DFT results

At the HSE level, BaCu2BS4 [I-42m] shows a theoretical band gap in one spin channel of 2.90 eV.